Calculated properties

According to r2SCAN+rVV10, Pb2SeS in R-3m has a total magnetic moment per formula unit of 0.00 μB.
At the LDA (VWN) level, Mn2Co3Au3 in P-4m2 (remark: another spin order may be lower) shows a total magnetic moment per formula unit of 11.65 μB.
At the r2SCAN+rVV10 level, AsTeS5 in P1 shows a total magnetic moment per formula unit of 0.00 μB.
At the PBEsol level, La3YFe4O12 in Im-3m (remark: another spin order may be lower) shows a total magnetic moment per formula unit of 10.97 μB.